Within r2SCAN with HSE06's shift, amorphous Hf31Al29Ti26Ta14 oxide (remark: a learned potential made the glass) is found to have a calculated Tauc gap of 4.364 eV and a refractive index at 633 nm of 2.089.